Calculated properties

Crystal, Method, Calculated lowest direct bandgap [eV], D_calc [g/cc], Signed distance to the hull of all other phases (positive above) [meV atom⁻¹]
double perovskite Ba2LuTaO6, r2SCAN0, 6.21, 8.27, -103